First-principles data

- monoclinic mercury selenide (Hg$_2$Se$_5$) (C2), temperature: 600, bands: hse06, carriers: electrons, doping: 19: AMSET without the carriers' screening of phonons (r2SCAN's bands fitted to HSE06's, with spin-orbit coupling) AMSET thermopower at n = 10¹⁹ cm⁻³ and T = 600 K -478 μV K⁻¹